DFT results

Q: What does r²SCAN+rVV10 give for CsPbH$_3$ (Pm-3m, cubic)?
A: The magnetic moment per formula unit is 0.00 μB.

Q: What does DFT (PBEsol) give for Sn$_2$CrTe$_2$F$_2$ (P-4m2, tetragonal) (remark: not the ground state)?
A: The net moment per formula unit is 0.00 μB.

Q: What does DFT (r2SCAN) give for BaCrO$_3$ (P6$_3$/mmc, hexagonal)?
A: The magnetic moment per formula unit is 2.0 μB.

Q: What does hybrid DFT (HSE06) give for BaPbSn$_2$O$_6$ (Imm2, orthorhombic)?
A: The magnetic moment is 0.00 μB per formula unit.

Task: estimate the DFT (PBEsol) result for MoMnOsZn (F-43m) (remark: another spin order may be lower).
Answer: magnetic moment per formula unit 0.91 μB

Task: estimate the SCAN+rVV10 result for CaFeSn3 (I4mm).
Answer: magnetic moment 1.62 μB/formula unit

Q: What does DFT (PBEsol) give for FeCo2PtNi4 (P4mm) (remark: another spin order may be lower)?
A: The total magnetic moment per formula unit is 9.12 μB.

Task: estimate the r²SCAN+rVV10 result for Al$_8$SiO$_{14}$ (Pmc2$_1$, orthorhombic).
Answer: magnetic moment per formula unit 0.00 μB